Simulation summary

compound & space group & system & theory & result \\
\hline
half-Heusler YNiBi & F-43m & - & r2SCAN & average Bader charge of Y 1.61 e; average Bader charge of Ni -0.82 e; average Bader charge of Bi -0.80 e \\
orthorhombic CuBaSO & Pmmm, #47 & +1.5% [001] uniaxial strain, lateral dimensions fixed & vdW-DF3-opt2 & N(E) within ~0.2 eV of EF 0.455 states/eV per atom; avg. Fermi velocity vF 4.038 10⁵ m/s; energy relative to the unstrained structure 0.904 meV/atom; uniaxial stress (+ tensile, − compressive) 1.386 GPa \\
orthorhombic Ga5Pt3Y2 & Cmc21, #36 & - & r2SCAN & number of 4d electrons per yttrium atom in filled states 2.1; occupied Y 4d band centre relative to EF -2.87 eV; number of 5d electrons per platinum atom in filled states 8.9; occupied Pt 5d band centre relative to EF -3.77 eV; number of 4s electrons per gallium atom in filled states 1.1; occupied Ga 4s band centre relative to EF -6.75 eV \\
monoclinic SnGaSr2N & P21/m, #11 & - & r2SCAN+rVV10 & number of 5p electrons per tin atom in filled states 3.6; occupied Sn 5p band centre relative to EF -1.93 eV; number of 2p electrons per nitrogen atom in filled states 4.6; occupied N 2p band centre relative to EF -2.79 eV \\
tetragonal In2Ir3Nb & P4/mmm, #123 & - & r2SCAN & calculated bandgap energy 0.00 eV \\
MgBeTi2V2O8 & C2221 & gap: HSE06, wavelength: 589, thickness: 30 & r2SCAN+U & calculated Kane energy parameter of the lowest vertical band-to-band transition 0.02 eV \\
B3GaSb4 & P3m1 & - & r2SCAN & N(E) within ~0.2 eV of EF 0.117 states/eV per atom \\
monoclinic Th2CoBr2 & C2/m, #12 & - & r2SCAN+rVV10 & magnitude of CQ(Th) 1800 MHz; highest Th NQR frequency 498 MHz; principal component of the electric field gradient at the bromine site -2.34 ×10²¹ V/m²; electric field gradient asymmetry η at the bromine nucleus 0.79; magnitude of CQ(Br) 17.5 MHz; highest Br NQR frequency 9.61 MHz \\